Computed values

melanothallite (Cu$_{2}$OCl$_{2}$)
functional: r²SCAN shifted to the HSE06 gap
n (E ∥ a, λ = 589 nm): 2.07
refractive index along the b axis at 589 nm: 2.23
c-axis refractive index at 589 nm: 2.25

CdC$_{6}$O$_{4}$Cl$_{2}$·3H$_{2}$O (C2/c, No. 15), free holes
functional: r²SCAN+SOC
remark: The undoped crystal's own electrons and holes change the coefficient by 10 μV/K or more up to 10¹⁸ per cm³ at 900 K, and the second set's often at heavier doping and lower temperature too. Those values hang on the gap, and on giving electrons and holes the same relaxation time. r2SCAN usually makes a gap too narrow. HSE06 gives these bands a gap of 2.11 eV; The holes are so heavy that they may hop rather than move in bands, which the calculation assumes
Seebeck coefficient α for a doping density of 1e+18/cm³ at 900 K: 719 μV K⁻¹
Seebeck coefficient α for a doping density of 1e+19/cm³ at 900 K: 571 μV K⁻¹
Seebeck coefficient α for a doping density of 1e+20/cm³ at 900 K: 373 μV K⁻¹
Seebeck coefficient α for a doping density of 1e+21/cm³ at 900 K: 168 μV K⁻¹

RuO$_{2}$(101)/Nd$_{2}$O$_{2}$Se(0001) contact, fit 2
functional: r²SCAN+rVV10 with HSE06 band edges
remark: this method failed a lab check: a barrier's change between two metals on one substrate; 4f levels left out
Schottky barrier to the conduction band: 2.05 eV
Schottky barrier to the valence band: 0.931 eV

Ga$_{4}$YLi (P$\bar{6}$m2, No. 187), free holes
functional: r²SCAN+SOC
remark: The undoped crystal's own electrons and holes change the coefficient by 10 μV/K or more up to 10²⁰ per cm³ at 300 K, up to 10²⁰ at 600 K and up to 10²⁰ at 900 K, and the second set's often at heavier doping and lower temperature too. Those values, of which some even have their sign reversed, hang on the overlap, and on giving electrons and holes the same relaxation time. r2SCAN can close a real gap. HSE06 gives these bands no gap
largest ratio of power factor to scattering time at 300 K: 2.4 ×10¹⁰ W/(m K² s)
largest ratio of power factor to scattering time at 600 K: 8.7 ×10¹⁰ W/(m K² s)
largest ratio of power factor to scattering time at 900 K: 16 ×10¹⁰ W/(m K² s)

Sr₂ZnBiP (P2₁/m), Fe substituting for Zn (Fe_Zn)
functional: r²SCAN+rVV10 with HSE06 band edges
(0/1−) acceptor level above the valence band: 0.65 eV
(0/1−) acceptor level below the conduction band: 0.18 eV

MoO$_{5}$P (Cc, No. 9), 300 K
functional: r²SCAN+U
median MFP of heat-carrying phonons: 33 nm
median v$_{g}$ of heat-carrying phonons: 3.1 km/s
κ-weighted median phonon relaxation time: 9.2 ps

P63/mmc Er(10-11) on Ibam Ba2ZnAs2(010)
functional: r²SCAN+rVV10
closest atomic contact across the interface: 2.85 Å
interface dipole: 1.35 eV

ordered SnS$_{1.6}$Se$_{0.4}$ (C2/m, No. 12), ultrathin sheet, 1-layer-thick film
functional: HSE06+D3(BJ)
remark: doubtful
electron band mass: 0.41 mₑ

RbCs$_{2}$I$_{3}$ (P$\bar{3}$m1, No. 164)
functional: r²SCAN
softest optical mode frequency at q = 0 (negative if unstable): 34.22 cm⁻¹

AlWO4 (C2/m), electrons
functional: r²SCAN+U+SOC
largest ratio of power factor to scattering time at 300 K: 15 ×10¹⁰ W/(m K² s)
largest ratio of power factor to scattering time at 600 K: 26 ×10¹⁰ W/(m K² s)
largest ratio of power factor to scattering time at 900 K: 31 ×10¹⁰ W/(m K² s)

AlMn$_{3}$Hf$_{2}$ (R$\bar{3}$m, No. 166)
functional: r²SCAN
⟨V$_{Bader}$⟩(Hf): 16.4 Å³
⟨V$_{Bader}$⟩(Mn): 17.1 Å³
⟨V$_{Bader}$⟩(Al): 13.8 Å³

Mn$_{2}$Ti$_{3}$VP$_{6}$O$_{24}$ (P1, No. 1)
functional: r²SCAN+U
largest sphere-integrated spin magnetic moment: 4.36 Bohr magnetons

CdYCsSe$_{3}$ (Cmcm, No. 63), Mg substitutional on Y (MgY)
functional: r²SCAN+rVV10 with HSE06 band edges
emission bandwidth at 300 K for electron capture by a center of charge 0: 0.54 eV

CaZnO2 (P3121)
functional: r²SCAN
electron band mass: 0.41 mₑ

C$_{22}$H$_{28}$CuN$_{2}$O$_{10}$ (P$\bar{1}$, No. 2)
functional: r²SCAN+rVV10
energy above the hull (EAH): 193 meV atom⁻¹
atomization energy per atom: 4.77 eV per atom
calculated density: 1.62 g/cm³

trirutile zinc tantalate
functional: SevenNet-0 (machine-learned potential)
softest optical mode frequency at q = 0 (negative if unstable): 34.28 cm⁻¹

In$_{5}$MoTi$_{6}$ (C2/m, No. 12)
functional: r²SCAN
DOS at E$_{F}$: 0.61 per eV per atom

PbTeO3 (P41), (100) surface, ending in O over O and Pb2Te2, from the bulk band edges
functional: r²SCAN
CBM depth below vacuum: 2.65 eV

C$_{22}$H$_{18}$CuLu$_{2}$N$_{2}$O$_{18}$ (P$\bar{1}$, No. 2)
functional: r²SCAN+rVV10
energy above the hull (EAH): 154 meV atom⁻¹
atomization energy per atom: 5.40 eV per atom
calculated density: 2.70 g/cm³

Ba3Sc4O9 (R-3)
functional: MACE-MPA-0 (machine-learned potential)
cell volume per atom: 14.9 Å^3/atom

Al$_{7}$Au$_{3}$Y (R$\bar{3}$c, No. 167)
functional: r²SCAN
DOS at E$_{F}$: 0.18 per eV per atom

Ru(10$\bar{1}$1) grown on InOF(101)
functional: r²SCAN+rVV10
closest atomic contact across the interface: 2.08 Å
interface dipole: -0.271 eV

BaCu3MnN3 (P-6m2)
functional: r²SCAN
formation energy from the elements: -0.10 eV per atom

HgZn2S3 (P63mc)
functional: PET-OMat-S+D3(BJ) (machine-learned potential)
bulk modulus B: 68 GPa

Si(100) with a Mg$_{2}$NF(001) overlayer
functional: r²SCAN+rVV10 with HSE06 band edges
valence band discontinuity ΔE$_{v}$ (positive if higher in Mg$_{2}$NF): -1.86 eV
conduction band discontinuity ΔE$_{c}$ (positive if higher in Mg$_{2}$NF): 0.699 eV

SbP5O14 (Pnma), Mg on Sb's site, in the growth that favours it most
functional: r²SCAN with HSE06 band edges
remark: further charges may be stable
formation energy for E$_{F}$ in the middle of the band gap: 0.43 eV

(100)-oriented C15 W$_{2}$Zr surface, Zr termination above 2 W and, on the other side, 2 W termination above Zr
functional: r²SCAN
γ$_{avg}$: 3.34 J m⁻²
average isotropic surface stress (positive = tensile): 2.7 N/m

SnRbP (R3m, No. 160)
functional: GGA-PBEsol
bulk modulus B: 30 GPa

CuAl2-type Ta2Ni (I4/mcm)
functional: r²SCAN
Δ$_{SC}$: 0.25 meV
superconducting gap spread: 48 %
London penetration length: 62 nm
superconducting coherence length: 180 nm
electronic specific heat coefficient γ including electron-phonon enhancement: 9.1 mJ/(K² mol of formula units)
N_↑(E$_{F}$) + N_↓(E$_{F}$): 0.83 per eV per atom

Cu$_{4}$Pd$_{8}$La (I4/mmm, No. 139)
functional: r²SCAN
DOS at E$_{F}$: 0.37 per eV per atom

Au$_{2}$MgCaSb$_{2}$ (Pm, No. 6)
functional: r²SCAN
ω$_{p}$: 0.98 eV
Fermi velocity v$_{F}$ (rms): 3.80 ×10⁵ m/s
product of electrical resistivity ρ and carrier mean free path λ: 211 ×10⁻¹⁶ Ω m²
smallest intraband plasma frequency: 0.92 eV
maximum plasma energy ħω_p: 1.02 eV
resistivity × MFP along the best axis: 198 ×10⁻¹⁶ Ω m²

Fm-3m Ir(111) on P4/mmm MnAl(101)
functional: r²SCAN+rVV10
interfacial work of separation: 5.19 J m⁻²
closest atomic contact across the interface: 2.59 Å
contact potential: 0.91 eV